DFT results

At the DFT (r2SCAN) level, IrAuSn2 (space group P-3m1) shows a principal EFG component Vzz at the Sn site of 10.5 ×10²¹ V/m² and a ηQ(Sn) of 0.00.

At the DFT (r2SCAN) level, Sc2ZrAg (space group P4/mmm) shows a principal EFG component Vzz at the Sc site of -0.46 ×10²¹ V/m², a ηQ(Sc) of 0.00, a Sc quadrupolar coupling magnitude of 2.44 MHz, a highest ν_NQR(Sc) of 0.522 MHz, a principal EFG component Vzz at the Zr site of 1.12 ×10²¹ V/m² and a ηQ(Zr) of 0.00.

At the DFT (r2SCAN) level, SrAl2(SeO3)4 (space group P-1) shows a principal EFG component Vzz at the Sr site of 3.36 ×10²¹ V/m², a ηQ(Sr) of 0.35, a Sr quadrupolar coupling magnitude of 24.8 MHz and a highest ν_NQR(Sr) of 4.09 MHz.

At the DFT (r2SCAN) level, Rb3Rh2IrSe6 (space group C2/m) shows a principal EFG component Vzz at the Rh site of 1.82 ×10²¹ V/m² and a ηQ(Rh) of 0.00.

At the DFT (r2SCAN) level, HfAu4Zn5 (space group P4/mmm) shows a principal EFG component Vzz at the Hf site of 11.4 ×10²¹ V/m², a ηQ(Hf) of 0.00, a Hf quadrupolar coupling magnitude of 930 MHz and a highest ν_NQR(Hf) of 199 MHz.

At the DFT (r2SCAN) level, Hf2Ni2Si3 (space group Cmcm) shows a principal EFG component Vzz at the Ni site of 2.42 ×10²¹ V/m², a ηQ(Ni) of 0.44, a Ni quadrupolar coupling magnitude of 9.47 MHz and a highest ν_NQR(Ni) of 4.89 MHz.

According to r2SCAN+rVV10, SrCuScTe2Se (space group Cmcm) has a principal EFG component Vzz at the Sr site of -0.49 ×10²¹ V/m², a ηQ(Sr) of 0.13, a Sr quadrupolar coupling magnitude of 3.60 MHz, a highest ν_NQR(Sr) of 0.598 MHz, a principal EFG component Vzz at the Cu site of -0.57 ×10²¹ V/m² and a ηQ(Cu) of 0.13.

At the r2SCAN+rVV10 level, C16H14ClNO (space group P21) shows a principal EFG component Vzz at the O site of -23.5 ×10²¹ V/m², a ηQ(O) of 0.85, an O quadrupolar coupling magnitude of 14.5 MHz, a highest ν_NQR(O) of 3.94 MHz, a principal EFG component Vzz at the N site of -13.7 ×10²¹ V/m² and a ηQ(N) of 0.69.